kyanite (Al2SiO5) (P-1), +3% uniaxial strain along [010], other dimensions held / DFT (r2SCAN) (remark: doubtful: two programs disagree under PBEsol) / E$_{strained}$ − E$_{unstrained}$ 9.005 meV atom⁻¹
trigonal TaRuN$_{2}$ (P321) / WC (remark: doubtful: it includes the strain energy of another functional's geometry) / ΔE$_{f}$ -0.4 eV/atom
AlV3O9 (C2/c), F on O's site, site 8f at 0.17 0.04 0.85 / r²SCAN with HSE06 band edges (remark: further charges may be stable) / spectral width of the emission at T = 300 K (h⁺ capture, initial q = 0) 0.64 eV
PtNi3S6 (R32) / SOGGA / density of states within about 0.4 eV of the Fermi energy 0.579 states/eV per atom